| Crystal | Symmetry | Method | Unit cell volume (Z = 1) [Å³] |
|---|---|---|---|
| Ag8CdIn7Te8S7At | #1 | HSEsol | 924.8 |